Calculated properties

Crystal; Symmetry; Functional; Energy above hull [meV/atom]; Cohesive energy [eV/atom]; States at Fermi level [per eV per atom]; Unenhanced Sommerfeld coefficient [mJ/(mol K²)]; Density [g/cm³]
tetragonal SrGe3; I4/mmm; r2SCAN; 144; 3.64; 0.38; 3.64; 5.57